r2SCAN meta-GGA predicts that ZnSe (zinc selenide) (R3m, No. 160) has a largest Pockels coefficient of 2.80 pm/V, a largest n3r of 45.2 pm/V and a largest n3r over the permittivity along the field of 4.75 pm/V.
r2SCAN meta-GGA gives the (310) face of Ho$_{2}$Cu$_{2}$Zn (P4/mbm, No. 127) a surface energy of 1.24 J/m².
r2SCAN meta-GGA gives BaCo$_{2}$Ge$_{2}$ (Fddd, No. 70) a states at the Fermi level per eV per atom of its element (Ba 5d) of 0.29, a states at the Fermi level per eV per atom of its element (Co 3d) of 0.66, a states at the Fermi level per eV per atom of its element (Ge 4s) of 0.034 and a states at the Fermi level per eV per atom of its element (Ge 4p) of 0.23.
HSE06 hybrid DFT predicts that BiAlS$_{2}$ (P2/c, No. 13) has a calculated band gap of 0.00 eV.
mTASK gives RbCeS$_{2}$ (R-3m, No. 166) (applied [11-20]–[0001] shear of +2.25%) a net magnetic moment of 0.25 μB per atom.
SevenNet-0 (machine-learned potential) predicts that Y$_{4}$Cu$_{3}$AgSn$_{2}$ (Cm, No. 8) has a highest zone-centre vibration of the computed cell of 179.4 cm⁻¹.
r2SCAN meta-GGA gives Sc$_{2}$S$_{3}$ (scandium(III) sulfide) (R-3, No. 148) (T = 300 K) a frequency below which heat is carried in 100 nm grains (50%) of 83 cm-1 and a frequency below which heat is carried in 100 nm grains (90%) of 218 cm-1.
r2SCAN meta-GGA gives monoclinic ScGaSe2O6F2 (Pm) a volume of 13.5 Å³ per atom.
r2SCAN meta-GGA gives LuScO3 (P63cm) a largest Pockels coefficient of 1.96 pm/V, a largest n3r of 17.0 pm/V and a largest n3r over the permittivity along the field of 0.86 pm/V.
r2SCAN meta-GGA predicts that LaScSn (P4/nmm, No. 129) has an electrons per atom (filled shells, La 5d) of 2.1, a band centre from the Fermi level (filled shells, La 5d) of -1.71 eV, an electrons per atom (filled shells, La 4f) of 0.1, a band centre from the Fermi level (filled shells, La 4f) of -1.35 eV, an electrons per atom (filled shells, Sc 3d) of 1.8 and a band centre from the Fermi level (filled shells, Sc 3d) of -1.43 eV.
r2SCAN with HSE06 band edges predicts that a carbon dopant on an oxygen site (C$_\text{O}$) in ScO$_{2}$ (scandium dioxide) (C2/m, No. 12) (atomic position 4i: 0.4, 0, 0.55) has a unpaired electrons (charge +2) of 0.00, a unpaired electrons (charge +1) of 1 and a unpaired electrons (charge 0) of 0.00.
PET-OMat-S (machine-learned potential) predicts that Cu2GeSe3 (Cc) (+3.6% shear strain between [100] and [010]) has an energy relative to the unstrained cell of 2.498 meV/atom and a shear stress of 1.001 GPa.
PET-MAD-S 1.6 (machine-learned potential) gives Ge$_{7}$S$_{6}$Se (R-3, No. 148) (remark: without LO-TO splitting) a highest zone-center phonon frequency of 243 cm⁻¹.
r2SCAN meta-GGA gives La$_{12}$Co$_{6}$Ni (Im-3, No. 204) a Curie Weiss temperature of 208 K.
r2SCAN+rVV10 gives C$_{12}$H$_{15}$N$_{5}$O$_{8}$ (P-1, No. 2) an electron density of states mass of 5.4 m_e, an effective density of conduction states at 300 K of 3.1e+20 per cm³, a distance to the next conduction band of 0.02 eV, a hole mass of 9.0 m_e, a hole density of states mass of 7.4 m_e and an effective density of valence states at 300 K of 5.1e+20 per cm³.
In the lab, In2O3 (Ia-3) shows a surface ionisation energy of 8.15 eV. r2SCAN meta-GGA gives the (001) face of In$_{2}$O$_{3}$ (indium oxide) (C2/m, No. 12) a surface ionization energy of 7.13 eV.
r2SCAN meta-GGA predicts that Ni3RuSi2 (Pmc21) has an electrons per atom (filled shells, Ni 3d) of 8.9, a band centre from the Fermi level (filled shells, Ni 3d) of -2.17 eV, an electrons per atom (filled shells, Ru 4d) of 7.5, a band centre from the Fermi level (filled shells, Ru 4d) of -2.81 eV, an electrons per atom (filled shells, Si 3p) of 2.9 and a band centre from the Fermi level (filled shells, Si 3p) of -4.61 eV.
r2SCAN meta-GGA gives the (001) face of ScPtZn (Cmcm, No. 63) (top layer Zn, then ScPt and, on the other side, top layer ScPt, then Zn) a mean surface energy of 1.51 J/m² and a mean tensile surface stress averaged over directions of 1.5 N/m.
r2SCAN meta-GGA gives ScNb$_{2}$Rh$_{9}$ (P4/mmm, No. 123) an interband ε2 (0.5 eV) of 38, an interband ε2 (0.75 eV) of 40, an interband ε2 (1 eV) of 55, an interband ε2 (1.25 eV) of 43, an interband ε2 (1.5 eV) of 40 and an interband ε2 (2 eV) of 43.
r2SCAN meta-GGA gives melt-quenched amorphous Fe$_{56}$Nb$_{16}$Si$_{16}$Ta$_{12}$ (remark: a learned potential made the glass; this method failed its lab check) a vibrational thermal conductivity at 300 K of 0.62 W/(m K).
r2SCAN+rVV10 gives C14H12CaN2O10 (P-1) an electrons per atom (filled shells, H 1s) of 0.6 and a band centre from the valence band top (filled shells, H 1s) of -5.53 eV.
r2SCAN meta-GGA gives InAl3P3Sb (P3m1) (on the lattice of InGa3P3Sb) a lowest optical phonon at the zone centre (negative if imaginary) of 50.46 cm⁻¹.
r2SCAN shifted to the HSE06 gap with spin–orbit coupling gives NaBi(CO$_{3}$)$_{2}$ (C2/c, No. 15) a refractive index at 589 nm (at 25° from c) of 1.75, a refractive index at 589 nm (along b) of 1.95 and a refractive index at 589 nm (at 44° from a) of 2.01.
HSE06 hybrid DFT predicts that Ir$_{2}$AgZn$_{3}$ (Cmmm, No. 65) has a density of states within about 0.2 eV of the Fermi level of 0.134 states/eV per atom.